Simulation summary

When Ba3PaZr2O9 (#164) is calculated with r²SCAN, the E above hull is 23 meV atom⁻¹, the cohesive energy is 6.84 eV/atom, the N(EF) is 0.18 per eV per atom, the bare Sommerfeld coefficient is 6.5 mJ/(mol K²), the volumetric mass density is 6.76 g/cm3 and the formation enthalpy with spin-orbit coupling is -3.545 eV/atom.
When BaCdPF (#129) is calculated with r²SCAN, the lattice vibrational entropy at 50 K is 19.2 J/(mol K), the lattice vibrational entropy at 100 K is 53.2 J/(mol K), the lattice vibrational entropy at 200 K is 107.6 J/(mol K), the lattice vibrational entropy at 298 K is 144.0 J/(mol K), the lattice vibrational entropy at 600 K is 211.6 J/(mol K) and the lattice vibrational entropy at 1000 K is 262.0 J/(mol K).